With Boltzmann equation in r2SCAN+rVV10, we obtain for Si2Se [Cmcm] (remark: without scattering by electrons) an anisotropy factor κ_lat(max)/κ_lat(min) at T = 300 K from the BTE with the r2SCAN meta-GGA of 15.51, a lowest directional κ_L at 300 K (r2SCAN+vdW) of 2.06 W m⁻¹ K⁻¹ and an average κ_L at 300 K (BTE, r2SCAN) of 20.30 W m⁻¹ K⁻¹.

With Boltzmann equation in r2SCAN, we obtain for Al6IrO12 [R-3] (remark: without scattering by spins) an anisotropy factor κ_lat(max)/κ_lat(min) at T = 300 K from the BTE with the r2SCAN meta-GGA of 1.11, a smallest principal value of the lattice thermal conductivity tensor at 300 K from the Boltzmann transport equation with r²SCAN of 8.90 W m⁻¹ K⁻¹ and an average κ_L (r2SCAN, 300 K) of 9.23 W m⁻¹ K⁻¹.

With Boltzmann equation in r2SCAN, we obtain for BaCaFeN2 [C2/m] (remark: without scattering by spins) an anisotropy factor κ_lat(max)/κ_lat(min) at T = 300 K from the BTE with the r2SCAN meta-GGA of 1.57, a smallest principal value of the lattice thermal conductivity tensor at 300 K from the Boltzmann transport equation with r²SCAN of 4.79 W m⁻¹ K⁻¹ and an average κ_L (r2SCAN, 300 K) of 6.21 W m⁻¹ K⁻¹.

Calculations on MgCr2S4 [Fd-3m] with Boltzmann equation in r2SCAN (remark: without scattering by spins) yield an anisotropy factor κ_lat(max)/κ_lat(min) at T = 300 K from the BTE with the r2SCAN meta-GGA of 1.00, a smallest principal value of the lattice thermal conductivity tensor at 300 K from the Boltzmann transport equation with r²SCAN of 20.85 W m⁻¹ K⁻¹ and an average κ_L (r2SCAN, 300 K) of 20.85 W m⁻¹ K⁻¹.